1. Tl6Ge2O7 [P-3]: r2SCAN E_hull 0.0 meV per atom, cohesive energy 3.90 eV per atom, volumetric mass density 7.04 g/cm3, E_form (SOC) -1.167 eV per atom
2. Na2Pd(NO3)4 [P21/c]: r2SCAN principal component of the electric field gradient at the sodium site 0.54 ×10²¹ V/m², quadrupole asymmetry parameter for sodium 0.58, size of the Na NMR quadrupolar coupling CQ 1.35 MHz, highest Na NQR frequency 0.712 MHz
3. TaFeRuAl [F-43m]: r2SCAN+rVV10 formation energy per atom -0.53 eV per atom
4. Ca2P2S6 [P21/c], F on S's site, site 4e at 0.08 0.19 0.93: r2SCAN with HSE06 band edges (remark: further charges may be stable) charge-state transition level (+/-) referenced to the VBM 1.90 eV, charge-state transition level (+/-) under the CBM 2.33 eV
5. Ba3RhO5 [P4/mbm]: r2SCAN slope of Eg versus pressure -29.4 meV/GPa, calculated change in band gap per unit volumetric strain 2.23 eV, calculated dE_g^dir/d ln V 2.17 eV, fractional change in magnetic moment per fractional change in volume 0.08, bulk modulus B 75.9 GPa
6. Sc3TeS [P21/m]: r2SCAN per-atom electron population of the occupied Sc(3d) states 2.1, mean energy of the filled scandium 3d states measured from the Fermi level -1.99 eV, per-atom electron population of the occupied Te(5s) states 1.7, mean energy of the filled tellurium 5s states measured from the Fermi level -12.77 eV, per-atom electron population of the occupied Te(5p) states 4.6, mean energy of the filled tellurium 5p states measured from the Fermi level -4.46 eV
7. CaIrGe2 [Cmcm]: r2SCAN mean atomic volume 19.0 Å³ per atom
8. Ga2Al3As3Sb2 [Imm2], +3% biaxial strain in the (001) plane: MACE-MPA-0+D3(BJ) (machine-learned potential) lowest Γ-point phonon frequency excluding acoustic modes (imaginary reported as negative) 54.06 cm^-1
9. CaMnCoP2 [I-4m2]: r2SCAN modulus of elasticity in shear 39.1 GPa, Young's modulus E 96.9 GPa, ν 0.24, volumetric mass density 4.44 g/cm3, bulk modulus B 55.1 GPa, elastic anisotropy index Aᵁ 1.5
10. K3Sr2UO6 [C2/m]: r2SCAN+U per-atom electron population of the occupied O(2p) states 5.0, VBM-referenced center of mass of the occupied O 2p partial DOS -2.53 eV
11. InSnS2 (11-20) surface [R-3m]: r2SCAN+rVV10 work function 4.49 eV
12. MgAu4Zn5 [C2/m]: r2SCAN DOS at EF with SOC 0.24 per eV per atom
13. V3N [P6322]: GFN1-xTB (tight binding) mean atomic volume 11.6 Å³ per atom
14. MgAl2Te4 [P-42m]: HSE06 calculated band gap 2.34 eV
15. Au (001) coating on HfO2 (−111) (baddeleyite structure): r2SCAN+rVV10 with HSE06 band edges n-type Schottky barrier 2.30 eV; vs measured: Au on HfO2: Schottky barrier for electrons = 3.7 eV (ALD film on (100) Si, internal photoemission)
16. Ni5O8 [R-3m]: r2SCAN+U modulus of elasticity in shear 74.9 GPa, Young's modulus E 189 GPa, ν 0.26, volumetric mass density 5.25 g/cm3, bulk modulus B 122 GPa, elastic anisotropy index Aᵁ 1.1
17. K2HOCl [P21/m], +1% uniaxial strain along [001]: PBEsol lowest Γ-point phonon frequency excluding acoustic modes (imaginary reported as negative) 57.05 cm^-1, average ε∞ 2.426, zero-frequency electronic refractive index (directional average) 1.557
18. W3Si5Ge [C2]: PET-OMAD-S (machine-learned potential) mean atomic volume 13.6 Å³ per atom
19. Pb2O3 [P21/c]: r2SCAN bulk modulus 78 GPa
20. V5Sb(PO4)6 [P1]: r2SCAN+U absolute difference between majority- and minority-spin VBM energies 0.31 eV, width of the fully spin-polarized energy window above the CBM 0.97 eV
21. La3CTe [Pnma]: r2SCAN+rVV10 ρ × λ (worst axis) 106 ×10⁻¹⁶ Ω m², transport spin polarisation 93 %
22. KScTe4 [P4/nbm]: r2SCAN calculated band gap 0.14 eV
23. Mg2CuZn [Cmcm]: r2SCAN (remark: metallic, and in good metals electrons carry most of the heat) B/G ratio 1.70, longitudinal sound velocity 5.20 km s⁻¹, shear sound velocity 2.98 km s⁻¹, mean sound velocity vm 3.32 km s⁻¹, T_Debye 388 K, minimum lattice thermal conductivity 0.96 W/m-K
24. CaZrPbO5 [P-1]: EV93 average ε∞ 4.944, zero-frequency electronic refractive index (directional average) 2.223